We ran HSE06 on Nb3AlCN (P-3m1) and found that its mean density of states in a window of roughly ±0.4 eV centred on E$_{F}$ is 0.340 states/eV per atom. We ran an estimate of Ce³⁺'s light (r2SCAN+U ΔSCF and a learned potential's force constants, scaled to measurement) on Li6BaCa3P2N8 (P-3m1) (remark: in a strongly distorted host) and found that its predicted energy of the 5d–4f luminescence of Ce³⁺ is 0.87 eV.